crystal, symmetry, system, functional, remark, result
Ca2MgN6C6O6, R-3, -, PBEsol, -, static relative permittivity 11.4
Hf2Pd2Ga3, C2/m, -, r2SCAN, -, R at λ = 450 nm 53 %; R at λ = 550 nm 57 %; R at λ = 633 nm 57 %; R at λ = 650 nm 57 %
Sc3Zr2Al, Cmmm, -, r2SCAN, -, ΔEf -0.15 eV atom⁻¹
VHfBr6, P-31m, up-up-down spin configuration, HSE06+D3(BJ), -, maximum local spin moment 2.574 μB; energy relative to the ferromagnetically initialized solution -16.74 meV per V atom
CuNiSrSi, P-6m2, -, r2SCAN, -, L* value 75; CIE 1976 a* coordinate 5; yellowness (b*) 0.00; C*ab 5
CdPb5Se3S3, P4/mmm, -, LDA, -, C44 18.71 GPa; νH 0.275; polycrystalline longitudinal sound velocity 3.605 km/s; transverse acoustic velocity vT in polycrystalline form 2.008 km/s; Debye temperature derived from elastic moduli 227.7 K
Sb2S2Se, C2/m, "As_S defect (3-fold site), 1 out of 12", r²SCAN+D3(BJ), -, energy of substitution 1.37 eV
GaScCu2O4, P-3m1, Sc_Cu defect, HSE06, further charges may be stable, charge-state transition level (2+/1+) referenced to the VBM 1.81 eV; charge-state transition level (2+/1+) under the CBM 0.71 eV
In3AuNi4, P4/mmm, -, PBEsol, -, softest optical mode frequency at q = 0 (negative if unstable) 42.09 cm⁻¹
cubic ScF3, -, -, r²SCAN with HSE06 band edges, only lower bounds, depth of the n-type pinning level below EC -0.08 eV
Ga2InAs3, I-4m2, -, HSE06, -, calculated bandgap energy 0.82 eV
CdPm31N31S, Cm, -, HSEsol, -, volume 16.3 Å^3/atom
Ta2NbHfC4, P2/m, -, PBEsol, -, softest optical mode frequency at q = 0 (negative if unstable) 97.00 cm⁻¹; λe-ph 0.617; electron mean free path λ (300 K) 5.390 nm
LaPtAl11, C2/m, -, r2SCAN, -, L* value 90; CIE 1976 a* coordinate 0.00; yellowness (b*) 3; C*ab 3
MoTa3Ti, Cm, -, r2SCAN, -, "optical dielectric constant (real part, 633 nm) -3.0; imaginary part of the dielectric function at 633 nm 17"
Y5TaWO12, P-1, -, G0W0 with spin-orbit coupling, -, calculated bandgap energy 2.76 eV
(1 0 -1)-oriented Ni5O6 surface, C2/m, -, "PET-MAD, on structures that it relaxed and DFT didn't", "on (10−1), O next to Ni, H to O", "dissociation barrier of adsorbed H2O (MLIP, on MLIP-relaxed structures) 0.51 eV; H2O dissociation TS energy from a machine-learning potential on structures it optimized -0.43 eV; machine-learned force field (MLFF) energy of side-by-side H2O dissociation products at MLFF-optimized geometries -0.44 eV"
sodalite-type WAl6Sr4O16, I-43m, holes, HSE06+SOC, -, absolute Seebeck coefficient S(T = 300 K) at doping level N = 1e+18 cm⁻³ 576 μV K⁻¹; absolute Seebeck coefficient S(T = 300 K) at doping level N = 1e+19 cm⁻³ 379 μV K⁻¹; absolute Seebeck coefficient S(T = 300 K) at doping level N = 1e+20 cm⁻³ 192 μV K⁻¹; absolute Seebeck coefficient S(T = 300 K) at doping level N = 1e+21 cm⁻³ 58 μV K⁻¹
Sn5RhBa, P4/mmm, -, r2SCAN, -, calculated fundamental gap including spin–orbit effects 0.00 eV
Cs2ThS4H2, P-1, -, r²SCAN+rVV10, -, electron effective mass for density of states calculations 1.4 m_e; electron effective density of states (Nc) at 300 K 4e+19 cm^-3; energy difference between the first and second conduction bands 0.63 eV; hole effective mass 1.1 m_e; mh* (DOS) 3.8 m_e; 300 K effective density of valence-band states NV 1.8e+20 cm^-3
LuSe3 bilayer, -, -, r²SCAN+rVV10, this method failed a lab check: work of separation, work of separation W_sep 0.385 J m⁻²
Sc3GeSe2, Immm, -, r2SCAN, -, electron occupation of the 3d subshell per scandium atom 1.8; mean energy of the filled scandium 3d states measured from the Fermi level -3.07 eV; electron occupation of the 4s subshell per germanium atom 1.4; mean energy of the filled germanium 4s states measured from the Fermi level -8.86 eV; electron occupation of the 4p subshell per germanium atom 3.4; mean energy of the filled germanium 4p states measured from the Fermi level -2.27 eV
(1 0 0)-oriented ordered Ge0.5Si0.5S2 surface, I-4, -, r²SCAN+rVV10, -, surface ionization potential 6.36 eV
Fe2EuAs2, I4/mmm, -, r2SCAN, -, average linear thermal expansion coefficient at 100 K 11.2 ×10⁻⁶ K⁻¹; average linear thermal expansion coefficient at 200 K 14.1 ×10⁻⁶ K⁻¹; average linear thermal expansion coefficient at 300 K 14.8 ×10⁻⁶ K⁻¹; average linear thermal expansion coefficient at 400 K 14.9 ×10⁻⁶ K⁻¹; average linear thermal expansion coefficient at 500 K 14.9 ×10⁻⁶ K⁻¹; average linear thermal expansion coefficient at 700 K 14.8 ×10⁻⁶ K⁻¹